DFT results

Crystal  Symmetry  Theory  Result
monoclinic Ca2LaTaO6  Pc  the RPA on formation and cohesion (on r2SCAN's orbitals)  formation energy by the RPA -3.41 eV per atom
monoclinic B5C2  C2  the RPA on formation and cohesion (on r2SCAN's orbitals)  formation energy by the RPA -0.08 eV per atom; cohesive energy by the RPA 6.11 eV per atom